At the r2SCAN+U level, MgMn(SeO4)2 (I-4m2) shows a lattice vibrational entropy at 50 K of 18 J/(mol K), a lattice vibrational entropy at 100 K of 67 J/(mol K), a lattice vibrational entropy at 200 K of 168 J/(mol K), a lattice vibrational entropy at 298 K of 250 J/(mol K), a lattice vibrational entropy at 600 K of 424 J/(mol K) and a lattice vibrational entropy at 1000 K of 566 J/(mol K). According to DFT (r2SCAN), MgIrPtZn (F-43m) has an energy above hull (E_hull) of 60 meV atom⁻¹, an E_coh of 4.51 eV atom⁻¹, a density of states at the Fermi level of 0.27 per eV per atom, a bare linear specific-heat coefficient γ_b of 2.52 mJ/(mol K²), a ρ_calc of 13.88 g cm⁻³ and a ΔH_f (incl. SOC) of -0.486 eV atom⁻¹. At the PBEsol+DMFT level, Ru3AuAl4 (Pmmm) shows a Sommerfeld coefficient of 4.000 mJ/(mol K²). At the PET-OMAD-S (machine-learned potential) level, YZrB4 (P6/mmm) shows a S(298.15 K) of 82.68 J/(mol K). According to DFT (r2SCAN), ScZr4Zn (C2/c) has an energy above hull (E_hull) of 107 meV atom⁻¹, an E_coh of 4.74 eV atom⁻¹, a density of states at the Fermi level of 1.00 per eV per atom, a bare linear specific-heat coefficient γ_b of 14.10 mJ/(mol K²) and a ρ_calc of 6.05 g cm⁻³. According to PET-MAD, harmonic, on a structure that the potential relaxed and DFT didn't, W6Ge (P4/nmm) has a MLIP ratio of the top to the bottom of the first phonon gap (1 if gapless) of 1, a zero-point energy from a machine-learned potential of 28.4 meV atom⁻¹ and a MLIP vibrational entropy S_vib at 298 K of 239.4 J/(mol K). According to r2SCAN+rVV10, GaSiAsS (P3m1) has a lattice vibrational entropy at 50 K of 11.2 J/(mol K), a lattice vibrational entropy at 100 K of 34.4 J/(mol K), a lattice vibrational entropy at 200 K of 77.6 J/(mol K), a lattice vibrational entropy at 298 K of 110.8 J/(mol K), a lattice vibrational entropy at 600 K of 175.6 J/(mol K) and a lattice vibrational entropy at 1000 K of 225.6 J/(mol K). According to DFT (r2SCAN), BiFeSe (Pbca) has an energy above hull (E_hull) of 240 meV atom⁻¹, an E_coh of 3.19 eV atom⁻¹, a density of states at the Fermi level of 0.53 per eV per atom, a bare linear specific-heat coefficient γ_b of 3.72 mJ/(mol K²), a ρ_calc of 8.45 g cm⁻³ and a ΔH_f (incl. SOC) of -0.024 eV atom⁻¹.